[r2SCAN] chalcopyrite GaCuSe₂, P = 2 GPa: lowest optical phonon at the zone centre (negative if imaginary) = 62.02 cm⁻¹, mean linear thermal expansion coefficient at 300 K = 7.086 10⁻⁶/K, mean Grüneisen parameter at 300 K = 0.932, heat capacity at constant pressure at 300 K = 94.56 J/(mol K), entropy at 298.15 K = 141.96 J/(mol K); vs measured: GaCuSe2 (chalcopyrite, I-42d) at ambient pressure: linear thermal expansion coefficient 13.1 10⁻⁶/K (along a, 300 to 670 K)
[PET-OMAD-S (machine-learned potential)] ordered Mg₀.₂₅Cd₀.₇₅Se (P4̄3m, no. 215): lowest optical phonon at the zone centre (negative if imaginary) = 37.40 cm⁻¹, mean linear thermal expansion coefficient at 300 K = 3.621 10⁻⁶/K, mean Grüneisen parameter at 300 K = 0.376, heat capacity at constant pressure at 300 K = 47.72 J/(mol K), entropy at 298.15 K = 82.26 J/(mol K)
[PBEsol] CuScSrTe₃ (Cmcm, no. 63): lowest optical phonon at the zone centre (negative if imaginary) = 38.71 cm⁻¹, mean linear thermal expansion coefficient at 300 K = 16.98 10⁻⁶/K, mean Grüneisen parameter at 300 K = 1.527, heat capacity at constant pressure at 300 K = 148.68 J/(mol K), entropy at 298.15 K = 258.54 J/(mol K)
[PET-OMAD-S (machine-learned potential)] α-RuP4 (P21/c): lowest optical phonon at the zone centre (negative if imaginary) = 178.3 cm⁻¹, mean linear thermal expansion coefficient at 300 K = 5.830 10⁻⁶/K, mean Grüneisen parameter at 300 K = 1.171, heat capacity at constant pressure at 300 K = 102.50 J/(mol K), entropy at 298.15 K = 96.15 J/(mol K)
[PBEsol] ordered Hf₀.₅Zr₀.₅B₂ (P6/mmm, no. 191): lowest optical phonon at the zone centre (negative if imaginary) = 187.2 cm⁻¹, mean linear thermal expansion coefficient at 300 K = 4.675 10⁻⁶/K, thermal expansion coefficient across the c axis at 300 K = 4.024 10⁻⁶/K, thermal expansion coefficient along the c axis at 300 K = 5.976 10⁻⁶/K, mean Grüneisen parameter at 300 K = 1.349, heat capacity at constant pressure at 300 K = 48.21 J/(mol K)
[PBEsol] PbSi4C5 (I-4): lowest optical phonon at the zone centre (negative if imaginary) = 183.9 cm⁻¹, mean electronic relative permittivity = 8.633, mean linear thermal expansion coefficient at 300 K = 2.909 10⁻⁶/K, mean Grüneisen parameter at 300 K = 0.784, heat capacity at constant pressure at 300 K = 150.3 J/(mol K), entropy at 298.15 K = 117.0 J/(mol K)
[PBEsol] chalcopyrite MgGeP₂: lowest optical phonon at the zone centre (negative if imaginary) = 99.56 cm⁻¹, mean linear thermal expansion coefficient at 300 K = 3.017 10⁻⁶/K, mean Grüneisen parameter at 300 K = 0.372, heat capacity at constant pressure at 300 K = 87.32 J/(mol K), entropy at 298.15 K = 105.44 J/(mol K)
[PBEsol] MgLu2HfO6 (R-3): lowest optical phonon at the zone centre (negative if imaginary) = 110.3 cm⁻¹, mean electronic relative permittivity = 4.159, mean linear thermal expansion coefficient at 300 K = 3.493 10⁻⁶/K, mean Grüneisen parameter at 300 K = 0.400, heat capacity at constant pressure at 300 K = 196.6 J/(mol K), entropy at 298.15 K = 205.6 J/(mol K)
[PBEsol] half-Heusler BiNiY: lowest optical phonon at the zone centre (negative if imaginary) = 152.3 cm⁻¹, mean linear thermal expansion coefficient at 300 K = 11.40 10⁻⁶/K, mean Grüneisen parameter at 300 K = 1.685, heat capacity at constant pressure at 300 K = 73.20 J/(mol K), entropy at 298.15 K = 112.11 J/(mol K)
[PBEsol] MoZrN₂ (P6̄m2, no. 187): lowest optical phonon at the zone centre (negative if imaginary) = 133.9 cm⁻¹, mean linear thermal expansion coefficient at 300 K = 6.028 10⁻⁶/K, thermal expansion coefficient across the c axis at 300 K = 17.39 10⁻⁶/K, thermal expansion coefficient along the c axis at 300 K = -16.70 10⁻⁶/K, mean Grüneisen parameter at 300 K = 1.777, heat capacity at constant pressure at 300 K = 80.68 J/(mol K)
[r2SCAN] CaSr₂O₃ (P3̄m1, no. 164): lowest optical phonon at the zone centre (negative if imaginary) = 101.0 cm⁻¹, mean linear thermal expansion coefficient at 300 K = 12.01 10⁻⁶/K, thermal expansion coefficient across the c axis at 300 K = 12.18 10⁻⁶/K, thermal expansion coefficient along the c axis at 300 K = 11.67 10⁻⁶/K, mean Grüneisen parameter at 300 K = 1.592, heat capacity at constant pressure at 300 K = 134.04 J/(mol K)
[r2SCAN] ordered Mg₀.₅Hg₀.₅S (Cm, no. 8): lowest optical phonon at the zone centre (negative if imaginary) = 58.15 cm⁻¹, mean linear thermal expansion coefficient at 300 K = 13.11 10⁻⁶/K, mean Grüneisen parameter at 300 K = 1.077, heat capacity at constant pressure at 300 K = 46.22 J/(mol K), entropy at 298.15 K = 68.84 J/(mol K)
[PBEsol] VFe2Ga (Fm-3m): lowest optical phonon at the zone centre (negative if imaginary) = 217.2 cm⁻¹, mean linear thermal expansion coefficient at 300 K = 8.146 10⁻⁶/K, mean Grüneisen parameter at 300 K = 1.827, heat capacity at constant pressure at 300 K = 91.08 J/(mol K), entropy at 298.15 K = 96.72 J/(mol K)
[PBEsol] AlAsO₄ (Cmcm, no. 63): lowest optical phonon at the zone centre (negative if imaginary) = 160.9 cm⁻¹, mean electronic relative permittivity = 3.494, mean linear thermal expansion coefficient at 300 K = 8.255 10⁻⁶/K, mean Grüneisen parameter at 300 K = 0.960, heat capacity at constant pressure at 300 K = 103.02 J/(mol K), entropy at 298.15 K = 85.80 J/(mol K)
[PBEsol] TiSiN₂O (Cc, no. 9): lowest optical phonon at the zone centre (negative if imaginary) = 141.2 cm⁻¹, mean electronic relative permittivity = 4.826, mean linear thermal expansion coefficient at 300 K = -2.067 10⁻⁶/K, mean Grüneisen parameter at 300 K = -0.355, heat capacity at constant pressure at 300 K = 79.60 J/(mol K), entropy at 298.15 K = 70.90 J/(mol K)
[r2SCAN] NbHf₃C₄ (Pmmm, no. 47): lowest optical phonon at the zone centre (negative if imaginary) = 125.5 cm⁻¹, mean linear thermal expansion coefficient at 300 K = 5.710 10⁻⁶/K, mean Grüneisen parameter at 300 K = 1.787, heat capacity at constant pressure at 300 K = 152.00 J/(mol K), entropy at 298.15 K = 154.56 J/(mol K)
[PET-OMAD-S (machine-learned potential)] AlYLuMg (F4̄3m, no. 216): lowest optical phonon at the zone centre (negative if imaginary) = 120.9 cm⁻¹, mean linear thermal expansion coefficient at 300 K = 13.18 10⁻⁶/K, mean Grüneisen parameter at 300 K = 1.341, heat capacity at constant pressure at 300 K = 95.76 J/(mol K), entropy at 298.15 K = 143.92 J/(mol K)
[PBEsol] Al₂ZnTe₄ (I4̄, no. 82): lowest optical phonon at the zone centre (negative if imaginary) = 60.60 cm⁻¹, mean linear thermal expansion coefficient at 300 K = 8.166 10⁻⁶/K, mean Grüneisen parameter at 300 K = 0.648, heat capacity at constant pressure at 300 K = 164.71 J/(mol K), entropy at 298.15 K = 272.37 J/(mol K)
[r2SCAN] NiRuSc₂ (P4/mmm, no. 123): lowest optical phonon at the zone centre (negative if imaginary) = 141.7 cm⁻¹, mean linear thermal expansion coefficient at 300 K = 9.007 10⁻⁶/K, thermal expansion coefficient across the c axis at 300 K = 8.463 10⁻⁶/K, thermal expansion coefficient along the c axis at 300 K = 10.10 10⁻⁶/K, mean Grüneisen parameter at 300 K = 1.483, heat capacity at constant pressure at 300 K = 95.12 J/(mol K)
[r2SCAN] V₂W (Fd3̄m, no. 227): lowest optical phonon at the zone centre (negative if imaginary) = 150.8 cm⁻¹, mean linear thermal expansion coefficient at 300 K = 5.306 10⁻⁶/K, mean Grüneisen parameter at 300 K = 1.475, heat capacity at constant pressure at 300 K = 69.12 J/(mol K), entropy at 298.15 K = 82.98 J/(mol K)
[PBEsol] Ag₂CaTe₂ (P3̄m1, no. 164): lowest optical phonon at the zone centre (negative if imaginary) = 42.41 cm⁻¹, mean linear thermal expansion coefficient at 300 K = 19.04 10⁻⁶/K, thermal expansion coefficient across the c axis at 300 K = 27.47 10⁻⁶/K, mean Grüneisen parameter at 300 K = 1.869, heat capacity at constant pressure at 300 K = 125.85 J/(mol K), entropy at 298.15 K = 238.05 J/(mol K)
[PET-OMAD-S (machine-learned potential)] GaInCu₂O₄ (C2/m, no. 12): lowest optical phonon at the zone centre (negative if imaginary) = 77.76 cm⁻¹, mean linear thermal expansion coefficient at 300 K = 8.783 10⁻⁶/K, mean Grüneisen parameter at 300 K = 1.327, heat capacity at constant pressure at 300 K = 161.28 J/(mol K), entropy at 298.15 K = 188.48 J/(mol K)
[r2SCAN] AlRhTiMg (F4̄3m, no. 216): lowest optical phonon at the zone centre (negative if imaginary) = 182.2 cm⁻¹, mean linear thermal expansion coefficient at 300 K = 10.09 10⁻⁶/K, mean Grüneisen parameter at 300 K = 1.766, heat capacity at constant pressure at 300 K = 89.76 J/(mol K), entropy at 298.15 K = 100.72 J/(mol K)
[r2SCAN] CaS2 (I4/mcm): lowest optical phonon at the zone centre (negative if imaginary) = 125.1 cm⁻¹, mean linear thermal expansion coefficient at 300 K = 14.78 10⁻⁶/K, thermal expansion coefficient across the c axis at 300 K = 11.33 10⁻⁶/K, thermal expansion coefficient along the c axis at 300 K = 21.69 10⁻⁶/K, mean Grüneisen parameter at 300 K = 1.490, heat capacity at constant pressure at 300 K = 68.88 J/(mol K)